Simulation summary

Mg₃O₅Se (space group #62) by r2SCAN+rVV10 -> volume of the unit cell 378.4 Å³, number of formula units Z 4, volume per atom 10.51 Å³
K2Hg2PtCl8 (space group C2/m) by r2SCAN+rVV10 -> volume of the unit cell (Z = 2) 672.9 Å³, volume per atom 25.88 Å³
Mo₂CoGe (molybdenum cobalt germanide) (space group #216) by PBEsol -> volume of the unit cell 219.6 Å³, number of atoms in the cell 16
CdZn3STe3 (space group R3m) by r2SCAN+D3(BJ)-ATM -> volume of the unit cell (hexagonal axes) 654.7 Å³, number of formula units Z 3